Computed values

LaCr2SiGeC in P4mm | MACE-MPA-0 (machine-learned potential) | unit cell volume 90.52 Å³ | number of atoms in the cell 6